Ca5MnO6 (C2/m) / r2SCAN+U / total magnetization: 0.00 μB per formula unit
CoAsTe (Pbca, No. 61) / r2SCAN / net magnetic moment: 0.00 μB/formula unit
MnO<sub>2</sub> (Fd-3m, No. 227) / r2SCANh / total magnetic moment: 0.00 μB/formula unit
Cs3NiCl5 (I4/mcm) / PBE / total magnetization: 2.00 μB per formula unit
GaI (Fm-3m, No. 225) / r2SCAN+D4 / total spin moment: 0.00 μB/formula unit
Al<sub>2</sub>BiSb (I-42d, No. 122) / optB86b-vdW / magnetic moment: 0.00 μB per formula unit
β-Cr<sub>2</sub>P<sub>2</sub>O<sub>7</sub> / PBEsol (remark: other calculations of this phase find no net moment) / total spin moment: 8.00 μB/formula unit
NaInTe<sub>2</sub> (I-42d, No. 122) / HSE06+D3 / magnetic moment per formula unit: 0.00 μB
V2Cu3Sb4 (P63/mmc) / r2SCAN / net moment per formula unit: 0.00 μB
CsTlVF<sub>6</sub> (Imma, No. 74) / r2SCAN (remark: another spin order may be lower) / net moment: 1.00 μB/formula unit
CsNaB<sub>10</sub>O<sub>14</sub>(OH)<sub>4</sub> (Pc, No. 7) / r2SCAN / magnetic moment per formula unit: 0.00 μB
RbBiO<sub>3</sub> (Pn-3, No. 201) / r2SCAN / total magnetic moment: 0.00 μB/formula unit
Ba2CrNbO6 (Fm-3m) / LDA+U (remark: not the ground state) / total magnetic moment: 3.0 μB per formula unit
Ra2MnNbO6 (I4/mmm) / r2SCAN+U / magnetic moment: 0.00 μB/formula unit
CdIn<sub>2</sub>SnAs<sub>4</sub> (I-4, No. 82) / r2SCAN+rVV10 / net moment: 0.00 μB/formula unit
Sr<sub>5</sub>CaPb<sub>3</sub> (P4/nmm, No. 129) / r2SCAN / total magnetic moment per formula unit: 0.00 μ_B
Li<sub>2</sub>ReAl (P4/nmm, No. 129) / r2SCAN / total magnetic moment per formula unit: 0.00 μB
UFeAl (Cmcm) / r2SCAN / magnetic moment: 0.34 μB per formula unit
Zr<sub>2</sub>Cu<sub>3</sub>Si (R-3m, No. 166) / PBEsol+SOC (remark: doubtful: a missing or small moment may come from starting with too little spin, or none) / total spin moment: 0.00 μB per formula unit
VCr<sub>2</sub>Mn (I4/mmm, No. 139) / r2SCAN / net magnetic moment: 0.13 μB per formula unit
La4P3 (I-43d) / PBEsol / net moment: 0.00 μB/formula unit
Li4Ni3Ti5O16 (Cm) / r2SCAN+U+rVV10 (remark: the magnetic order is undecided) / net moment: 4.00 μB/formula unit
Ca<sub>2</sub>YMoO<sub>6</sub> (C2/m, No. 12) / r2SCAN+U / net magnetic moment: 0.00 μB/formula unit
LiNiZn (Imm2) / PBEsol / magnetic moment per formula unit: 0.00 μB
LaTiSbS<sub>6</sub> (Pmc2<sub>1</sub>, No. 26) / r2SCAN+rVV10 / magnetic moment per formula unit: 0.00 μB
CsPO3 (P212121) / r2SCAN0 / magnetic moment per formula unit: 0.00 μB
Fe<sub>6</sub>PdPt (Cmmm, No. 65) / r2SCAN / total magnetic moment: 18.43 μB per formula unit
BaNdAgS3 (Cmcm) / r2SCAN+rVV10 (remark: 4f moments left out) / net magnetic moment: 0.00 μB/formula unit
Cu2Sb-type MnAlGe / HSEsol / total magnetic moment per formula unit: 3.44 μB
CoMnPa<sub>2</sub>O<sub>8</sub> (I-4, No. 82) / r2SCAN+U / net moment: 0.00 μB/formula unit
CaAgTi(PO<sub>4</sub>)<sub>3</sub> (R3c, No. 161) / r2SCAN / net moment: 0.00 μB/formula unit
Mg<sub>2</sub>Ti<sub>2</sub>C (P-3m1, No. 164) / r2SCAN / total magnetic moment per formula unit: 0.00 μ_B